Calculated properties

LaAgZn3 (P63/mmc)
functional: r2SCAN
unit cell volume (10 atoms): 202.5 Å³

Sc4C2STe (Amm2)
functional: HSE06
volume of the unit cell (16 atoms): 265.8 Å³